Computed values

Formula	Space group	Case	Theory	Longest S–X distance (X = first-shell neighbor) [Å]	Relative change in volume ΔV/V_0 [%]
As4SO7	P-1	external pressure of 4.5 GPa	r²SCAN+D3(BJ)	2.019	-14.90